DFT results

According to G0W0 from r²SCAN, Na2(BH4)Cl (P-3m1, No. 164) has a quasi-particle gap from single-shot GW of 8.68 eV.